{"compound": "Fr2GaF5", "space_group": "P4/mmm", "method": "r2SCAN", "nearest neighbours (Ga–F) [Å]": 1.87, "nearest neighbours (Fr–F) [Å]": 3.16}
{"compound": "hexagonal ScRh₆Ge₄", "space_group": "P6̄m2", "method": "r2SCAN", "resistivity times mean free path along worst axis [×10⁻¹⁶ Ω m²]": 26.7}
{"compound": "InZr2N3", "space_group": "P21/m", "method": "r2SCAN", "formation energy [eV/atom]": -1.31}
{"compound": "orthorhombic Pr₃RuCl₃", "space_group": "Pnma", "method": "HSE06", "remark": "4f levels left out", "calculated band gap [eV]": 0.00}
{"compound": "o'-phosphoric anhydride", "system": "C_O, site 8d at 0.13 0.0 0.29, in the growth that favours it most", "method": "r2SCAN+rVV10 with HSE06 band edges", "formation energy with Fermi level at valence band top (charge +2) [eV]": 0.36, "formation energy with Fermi level at valence band top (charge +1) [eV]": 0.98, "formation energy with Fermi level at valence band top (charge 0) [eV]": 3.93, "formation energy with Fermi level at valence band top (charge -1) [eV]": 8.39, "formation energy with Fermi level at valence band top (charge -2) [eV]": 13.43}
{"compound": "orthorhombic ordered Sn₀.₅Si₃.₅Ge₃C", "space_group": "Imm2", "method": "PBEsol", "volume [Å³/atom]": 18.8}
{"compound": "cubic silicon hexaboride", "method": "vdW-DF-cx", "remark": "from a calculation that gave no moduli", "elastic constant C11 [GPa]": 403, "elastic constant C12 [GPa]": 24.4, "elastic constant C13 [GPa]": 24.4, "elastic constant C33 [GPa]": 403, "elastic constant C44 [GPa]": -11.0, "elastic constant C66 [GPa]": -11.0}
{"compound": "BiInTe", "space_group": "Pnma", "method": "r2SCAN+rVV10 and r2SCAN", "strongest infrared line [cm-1]": 131, "strongest infrared line's intensity [km/mol]": 140, "total infrared intensity [km/mol]": 414, "highest polar longitudinal frequency [cm-1]": 177}
{"compound": "Ca2Rh3Bi", "space_group": "R-3m", "method": "r2SCAN", "nearest neighbours (Rh–Bi) [Å]": 2.70, "nearest neighbours (Ca–Rh) [Å]": 3.14}
{"compound": "Cr2(PO4)(P2O7)", "space_group": "Cc", "method": "HSE06", "remark": "the magnetic order is undecided", "magnetic moment [μB/atom]": 0.31}
{"compound": "4H-carborundum", "space_group": "P6₃mc", "system": "Ba_Si, site 2a at 0 0 0, in the growth that favours it most", "method": "r2SCAN with HSE06 band edges", "formation energy with Fermi level at valence band top (charge +2) [eV]": 7.57, "formation energy with Fermi level at valence band top (charge +1) [eV]": 8.34, "formation energy with Fermi level at valence band top (charge 0) [eV]": 9.55, "formation energy with Fermi level at valence band top (charge -1) [eV]": 11.20, "formation energy with Fermi level at valence band top (charge -2) [eV]": 13.25}
{"compound": "hydrogen bromide phase III", "experimental value": "HBr (cubic, Fm-3m): density 2.78 g/cm³ (100 K)", "method": "r2SCAN+rVV10", "energy above hull [meV/atom]": 0.0, "cohesive energy [eV/atom]": 2.17, "density [g/cm³]": 3.13}
{"compound": "trigonal PbWS₂Se₂", "space_group": "P3̄m1", "method": "LDA", "density of states within about 0.2 eV of the Fermi level [states/eV per atom]": 0.370}
{"compound": "MgPtPd2", "space_group": "P4/mmm", "system": "-1% biaxial strain in the (001) plane", "method": "r2SCAN", "lowest optical phonon at the zone centre (negative if imaginary) [cm⁻¹]": 125.3}
{"compound": "Ca4Rh9Ga5", "space_group": "R-3m", "method": "r2SCAN", "resistivity times mean free path along worst axis [×10⁻¹⁶ Ω m²]": 22.1}
{"compound": "hexagonal V₂SiO₇", "space_group": "P6₃/m", "method": "r2SCAN", "hydrostatic bulk modulus [GPa]": 34.9}
{"compound": "orthorhombic aluminium molybdate", "system": "C_O, site 8d at 0.02 0.18 0.42", "method": "r2SCAN with HSE06 band edges", "remark": "further charges may be stable", "emission width at 300 K (electron capture at charge +2) [eV]": 0.70}
{"compound": "cubic ordered AlSb₀.₂₅As₀.₇₅", "space_group": "P4̄3m", "method": "r2SCAN", "powder d [pm/V]": 26.5, "largest d with pump and harmonic polarised alike [pm/V]": 36.2, "refractive index": 2.969, "Miller ratio [pm/V]": 0.056}
{"compound": "hexagonal K₃YIr₂O₉", "space_group": "P6₃/mmc", "method": "r2SCAN shifted to the HSE06 gap", "refractive index at 589 nm (across c)": 2.67, "refractive index at 589 nm (along c)": 4.17}
{"compound": "tetragonal Pr₂MgGe₂", "space_group": "P4/mbm", "method": "r2SCAN", "interband ε2 (0.5 eV)": 14, "interband ε2 (0.75 eV)": 17, "interband ε2 (1 eV)": 14, "interband ε2 (1.25 eV)": 15, "interband ε2 (1.5 eV)": 17, "interband ε2 (2 eV)": 19}
{"compound": "cubic Mg₆Ga₂N", "space_group": "Fm3̄m", "method": "PET-OMAD-S (machine-learned potential)", "shear modulus (Hill average) [GPa]": 31.50, "Young's modulus (Hill average) [GPa]": 79.27, "elastic constant C11 [GPa]": 85.68, "elastic constant C12 [GPa]": 39.06, "elastic constant C44 [GPa]": 38.55, "Poisson's ratio (Hill average)": 0.258}
{"compound": "C4H14Cl4HgN2", "space_group": "P21/c", "method": "r2SCAN+rVV10", "calculated least direct gap [eV]": 2.68, "calculated band gap with spin-orbit coupling [eV]": 2.56}
{"compound": "Y3Zn7Ga4", "space_group": "C2/m", "method": "r2SCAN", "formation energy [eV/atom]": -0.49}
{"compound": "Ru6Co", "space_group": "R-3m", "system": "at 1.5 GPa", "method": "PBEsol", "magnetic moment [μB/atom]": 0.15}